DFT results

1. Mg8AuZn2 (space group Immm): DFT-r2SCAN elastic tensor component C44 46.5 GPa, elastic tensor component C55 23.2 GPa, elastic tensor component C66 51.7 GPa
2. monoclinic Ga7Sc4Si (space group Cm): DFT-PBEsol density of states N(E) averaged over approximately E_F ± 0.4 eV 0.608 states/eV per atom, Γ-point frequency of the computational cell's topmost phonon branch 276.6 cm^-1, excess enthalpy over a mechanical mixture of Cmcm ScSi2 and Cmcm ScGa2 27.34 meV atom⁻¹
3. Co2V3W(PO4)6 (space group P1): r²SCAN+U E_f -2.36 eV atom⁻¹
4. Co6CuP4 (space group P-6m2): DFT-r2SCAN orbital-resolved DOS at E_F for Co 3d (eV⁻¹ per Co atom) 0.30, orbital-resolved DOS at E_F for Cu 3d (eV⁻¹ per Cu atom) 0.060, orbital-resolved DOS at E_F for P 3p (eV⁻¹ per P atom) 0.091
5. orthorhombic CuSm2RbSe4 (space group Cmcm): r²SCAN+rVV10 rms displacement of Rb along the a axis at 298 K 0.111 Å, Rb rms displacement from equilibrium along b, ⟨u_b²⟩^(1/2), at 298 K 0.114 Å, rms displacement of Rb along c at 298 K 0.150 Å, rms displacement of Sm along the a axis at 298 K 0.085 Å, Sm rms displacement from equilibrium along b, ⟨u_b²⟩^(1/2), at 298 K 0.096 Å, rms displacement of Sm along c at 298 K 0.095 Å
6. tetragonal Al3CoPt2 (space group P4/mmm): DFT-PBEsol bulk modulus 202 GPa
7. monoclinic MgTeO4 (space group P2/c), Sb-on-Te substitution: DD-RSH-CAM (remark: further charges may be stable) (0/-1) level relative to the valence band maximum 2.63 eV, (0/-1) level's depth below the conduction band minimum 2.70 eV
8. (112) tetragonal VLaO4 surface (space group I41/a): DFT-r2SCAN specific surface energy 0.84 J/m2
9. monoclinic CoLi2Cl4 (space group P2/m): r²SCAN+U Li root mean square displacement (1D RMSD) at 0 K 0.106 Å, Co root mean square displacement (1D RMSD) at 0 K 0.050 Å, Cl root mean square displacement (1D RMSD) at 0 K 0.058 Å
10. P21/c Pd7Se2(100) on Fdd2 PtF4(010): r²SCAN+rVV10 shortest interatomic distance across the interface 2.14 Å, interface dipole barrier -4.50 eV
11. monoclinic ZrO2, Sr-on-Zr substitution neighboring an interstitial H atom: DFT-HSE06 (remark: the host may rearrange around Sr_Zr–H_i(+1)) (+1/-1) level relative to the valence band maximum 1.10 eV, (+1/-1) level's depth below the conduction band minimum 4.11 eV
12. Pd2Pt2NiCu3 (space group P4mm), 1 + 1 superlattice: DFT (LDA) E_f -0.07 eV atom⁻¹
13. tetragonal TaLuO4 (space group I41/a), W-on-Ta substitution: r²SCAN with HSE06 band edges number of unpaired electrons per defect of charge +1 0.00, number of unpaired electrons per defect of charge 0 1, number of unpaired electrons per defect of charge -1 2
14. trigonal Pt2MgO6 (space group P-31m): DFT-r2SCAN logarithmic volume derivative of the magnetic moment 0.03, bulk modulus of elasticity 130 GPa
15. (10-17) rhombohedral Mo2O3 surface (space group R-3c): DFT-r2SCAN work function φ 4.85 eV
16. tetragonal NiTaZr2 (space group P4/mmm): DFT-r2SCAN Zr–Ni nearest-neighbor distance 2.78 Å, Zr–Ta nearest-neighbor distance 3.05 Å